DFT results

Ba4Al8O15 (barium aluminum oxide) in P6322, No. 182
functional: r2SCANh
net magnetic moment: 0.00 μB per formula unit